DFT results

- cubic KSrBiZrO6 (F-43m): r2SCAN meta-GGA electron effective mass m* 0.37 m_0
- orthorhombic Hf2CoP (Pmmn): r2SCAN meta-GGA mass per unit volume 11.70 g/cm^3, energy above the lowest-energy combination of other phases 8 meV/atom, atomisation energy per atom 6.15 eV per atom, DOS at EF 0.46 per eV per atom
- RbNaSn2P2 (P-6m2), gap: HSE06, wavelength: 589, thickness: 500: an independent-particle absorption spectrum (r2SCAN, shifted to HSE06's gap) calculated blueshift of the optical absorption onset from the electronic band gap 0.14 eV, difference in optical absorption threshold between polarizations 0.85 eV, α(589 nm) 8.35 per μm, maximum theoretical power conversion efficiency (PCE) of a solar absorber layer 500 nm thick 26.4 %, real refractive index (589 nm) 3.50, optical anisotropy Δn (589 nm) 1.298
- NaCu2NbS4 (P-42m): r2SCAN meta-GGA optical dielectric constant 4.39